HSE06+SOC predicts that HgSnS (space group P21/m) has an undoped σ/τ along the least conducting axis at 300 K of 4.3 ×10¹⁸ per Ω m s, an undoped σ/τ along the least conducting axis at 600 K of 5.8 ×10¹⁸ per Ω m s and an undoped σ/τ along the least conducting axis at 900 K of 8.0 ×10¹⁸ per Ω m s.